{"compound": "trigonal ZnCdS2", "space_group": "P3m1", "method": "CHGNet 0.3.0 (machine-learned potential)", "volume of the unit cell [Å³]": 185.2, "number of formula units Z": 2, "volume per atom [Å³]": 23.15}
{"compound": "tetragonal MgLiFrSe2", "space_group": "I-4m2", "method": "r2SCAN+rVV10", "unit cell volume [Å³]": 279.6, "number of formula units Z": 2, "volume per atom [Å³]": 27.96}
{"compound": "trigonal Pt2TaSSe5", "space_group": "P3m1", "method": "LDA", "cell volume (Z = 1) [Å³]": 178.5, "volume per atom [Å³]": 19.84}
{"compound": "ThCr2Si2-type Ir2YSi2", "method": "r²SCAN", "unit-cell volume (10 atoms) [Å³]": 163.9}
{"compound": "rhombohedral InGeTe2", "space_group": "R-3m", "method": "LDA", "unit cell volume (hexagonal axes) [Å³]": 320.3, "number of formula units Z": 3, "volume per atom [Å³]": 26.69}
{"compound": "tetragonal Al2ZnSc3", "space_group": "P4/mmm", "method": "LDA", "cell volume V [Å³]": 107.1, "number of atoms in the cell": 6}
{"compound": "tetragonal CuPtHfSi2", "space_group": "I-4m2", "method": "r2SCAN+rVV10", "unit-cell volume [Å³]": 148.1, "number of formula units Z": 2, "volume per atom [Å³]": 14.81}
{"compound": "trigonal Sn4CuAuNi2", "space_group": "P-3m1", "method": "PET-OMat-S (machine-learned potential)", "volume of the unit cell (Z = 1) [Å³]": 153.3, "volume per atom [Å³]": 19.17}